r2SCAN+rVV10 run on InGaTe3 (P2_1/c, #14) finished: absolute value of the nuclear quadrupole coupling constant of gallium = 10.9 MHz, position of the highest-frequency peak in the gallium NQR spectrum = 5.67 MHz
HSE06 run on Ca2ZrTiGe2O10 (P-1) finished: calculated band gap = 4.93 eV
r2SCAN+rVV10 run on Sn2SbTe4 (Cmmm, #65) finished: mean net atomic charge of Sn from Bader analysis = 0.70 e, mean net atomic charge of Sb from Bader analysis = 0.65 e, mean net atomic charge of Te from Bader analysis = -0.51 e
r2SCAN+D3(BJ) run on VSe2 (P6_3mc, #186), in the TaSe2 lattice finished: total magnetic moment per atom = 0.33 μ_B/atom